Calculated properties

TiMo3 (P4/mmm) | OFR2 | unit cell volume (Z = 1): 61.45 Å³ | volume per atom: 15.36 Å³